## Y4ScInN6 (Pm)
hybrid DFT (HSE06) results
conventional cell volume: 164.4 Å³
number of formula units Z: 1